Y2AgF7 [R-3m] by r²SCAN → field gradient Vzz (Ag) 3.05 ×10²¹ V/m², field gradient's asymmetry (Ag) 0.00, field gradient Vzz (Y) -7.43 ×10²¹ V/m², field gradient's asymmetry (Y) 0.00